DFT results

Task: estimate the DFT (r2SCAN) result for Cu3V4Se8 in Cm.
Answer: average QTAIM atomic volume of Cu 14.5 Å^3, average QTAIM atomic volume of V 10.5 Å^3 and average QTAIM atomic volume of Se 26.1 Å^3

Q: What does hybrid DFT (HSE06) give for AgAl<sub>5</sub>S<sub>8</sub> in No. 216?
A: The computed E<sub>g</sub>^dir is 2.40 eV.

Q: What does hybrid DFT (HSE06) give for CsRbS in P42/mmc?
A: The E<sub>f</sub> is -1.07 eV atom⁻¹.

Q: What does r²SCAN+rVV10 with HSE06 band edges give for a Sb vacancy in CdAlSbTe in No. 160 (remark: further charges may be stable)?
A: The ZPL (h⁺ capture at q = -2) is 1.06 eV, the relaxation energy E<sub>rel</sub> (hole capture, initial charge -2) is 0.19 eV, the avg. phonon energy (h⁺ capture at q = -2) is 26 meV, the lower bound on the HR factor for hole capture at charge -2 is 7.4, the classical barrier for nonradiative hole capture in charge state -2 is 1.01 eV and the peak emission energy E<sub>em</sub> for hole capture at charge -2 (if radiative) is 0.87 eV.

Task: estimate the r²SCAN+rVV10 with HSE06 band edges result for a Rb vacancy in RbCdCl<sub>3</sub> in No. 62 (remark: further charges may be stable).
Answer: spectral width of the emission at T = 300 K (e⁻ capture, initial q = 0) 0.71 eV

Task: estimate the r²SCAN+rVV10 result for ZnInAsSe in No. 160 (temperature: 300 K).
Answer: cubic anharmonic force as a percentage of the harmonic force at classical thermal displacements 20, four-phonon share of heat-carrying phonon scattering in per cent 16 and percent of lattice heat conduction due to interband phonon tunneling 1

Task: estimate the r²SCAN+rVV10 result for Na<sub>2</sub>Y(CO<sub>3</sub>)<sub>2</sub>(OH) in No. 15.
Answer: electron DOS effective mass 1.6 m₀, effective density of states in the conduction band at 300 K 4.9e+19 cm^-3, E<sub>CB2</sub> − E<sub>CB1</sub> 0.23 eV, hole effective mass m<sub>p</sub>* 43 m₀, hole DOS effective mass 21 m₀ and VB effective density of states at 300 K 2.5e+21 cm^-3

Q: What does r²SCAN+U (on a learned potential's structures, which DFT didn't relax again where its forces were small, with any size correction from that potential's own relaxations) give for La<sub>3</sub>MoO<sub>7</sub> in No. 19?
A: The migration energy E<sub>m</sub> of Cu_i along the easiest route is 1.45 eV.

Q: What does DFT (r2SCAN) give for AuVO<sub>4</sub> (11-1) in No. 15 (remark: may be polar)?
A: The surface energy per unit area is 0.81 J/m^2.

Task: estimate the DFT (r2SCAN) result for Y<sub>2</sub>Rh<sub>2</sub>Ga in No. 71.
Answer: bulk modulus K 114 GPa

Q: What does r²SCAN+rVV10 give for Al<sub>2</sub>Si<sub>4</sub>O<sub>10</sub>(O<sub>2</sub>) in No. 2?
A: The r2SCAN-BTE κ<sub>l</sub> ∥ a at 300 K is 26.86 W m⁻¹ K⁻¹, the b-axis κ<sub>l</sub> at T = 300 K obtained by solving the BTE with the r²SCAN functional is 27.53 W m⁻¹ K⁻¹, the lattice contribution to the c-axis thermal conductivity at 300 K from Boltzmann transport theory at the r2SCAN level is 3.12 W m⁻¹ K⁻¹, the phonon mean free path at which the normalized cumulative κ<sub>L</sub> reaches 0.5 (BTE with r2SCAN, T = 300 K) is 38.6 nm, the isotopically pure average lattice thermal conductivity at 300 K (r2SCAN, BTE) is 19.81 W m⁻¹ K⁻¹ and the four-phonon contribution to the total scattering rate of heat-carrying phonons at 300 K (BTE, r2SCAN) is 8.2 %.

Experiment gives GeTe (R3m) an optical gap of 0.8 eV (crystalline, approximate absorption edge, probably Burstein-shifted above the true gap).
Task: estimate the hybrid DFT (HSE06) result for rhombohedral GeTe.
Answer: computed band-gap energy 0.72 eV

Q: What does DFT (r2SCAN) give for Ta<sub>14</sub>NbV in No. 65?
A: The DOS(E<sub>F</sub>) is 1.16 per eV per atom.

Task: estimate the r²SCAN + spin-orbit coupling result for positive charge carriers (holes) in BaRu<sub>2</sub>Ge<sub>2</sub> in No. 70 (remark: The undoped crystal's own electrons and holes change the coefficient by 10 μV/K or more up to 10²¹ per cm³ at 300 K, up to 10²¹ at 600 K and up to 10²¹ at 900 K, and the second set's often at heavier doping and lower temperature too. Those values hang on the overlap, and on giving electrons and holes the same relaxation time. HSE06 gives these bands no gap).
Answer: absolute Seebeck coefficient S(T = 300 K) at doping level N = 1e+18 cm⁻³ 36 μV/K, absolute Seebeck coefficient S(T = 300 K) at doping level N = 1e+19 cm⁻³ 36 μV/K, absolute Seebeck coefficient S(T = 300 K) at doping level N = 1e+20 cm⁻³ 37 μV/K and absolute Seebeck coefficient S(T = 300 K) at doping level N = 1e+21 cm⁻³ 28 μV/K

Q: What does r²SCAN+rVV10 give for C<sub>10</sub>H<sub>22</sub>N<sub>4</sub>O<sub>8</sub> in No. 1?
A: The distance to the convex hull is 110 meV/atom, the cohesive energy per atom is 4.44 eV atom⁻¹ and the crystallographic density D<sub>x</sub> is 1.54 g/cm3.

Task: estimate the r²SCAN+U result for Ba<sub>2</sub>Sr<sub>2</sub>Fe<sub>4</sub>O<sub>11</sub> in No. 65 (temperature: 300 K).
Answer: median phonon mean free path for heat conduction 24 nm, median speed of heat-carrying phonons 3.4 km/s and median lifetime of heat-carrying phonons 6.1 ps